Calculated properties

With r²SCAN, we obtain for Y2Ir2Si2C [C2/m] a volume of 16.7 Å³/atom.
With PET-OMat-S (machine-learned potential), we obtain for Zr2RuSi2 [Immm] a volume of 16.8 Å³/atom.
Calculations on Mg5AgZn2 [#140] with r²SCAN yield a volume of 19.4 Å³/atom.
Calculations on Sr6Nb7O21 [#148] with r²SCAN yield a volume of 13.3 Å³/atom.
With PBEsol, we obtain for Ni3PdAg [#15] (remark: doubtful: it relaxed to a cell whose proportions differ from the given one's by over 8%) a volume of 12.6 Å³/atom.
Calculations on Sr3Ca7Ag4 [C2/m] with r²SCAN yield a volume of 35.4 Å³/atom.
Calculations on BaPtInSn2 [#44] with PBEsol yield a volume of 26.4 Å³/atom.
With r²SCAN, we obtain for Sc3O4 [#217] a volume of 12.5 Å³/atom.